DFT results

r²SCAN run on VCo4Ga3 [I4/mmm] (remark: the magnetic order is undecided) finished: magnetic moment per formula unit = 0.00 μB
r²SCAN+U run on BiFe4SbO9 [Pmc21] finished: magnetic moment per formula unit = 0.00 μB
r²SCAN+rVV10 run on Mg2SbI [Cmcm] finished: magnetic moment per formula unit = 0.00 μB
r²SCAN+rVV10 run on Ba(C3H2O3N3)2·2H2O [P-1] finished: magnetic moment per formula unit = 0.00 μB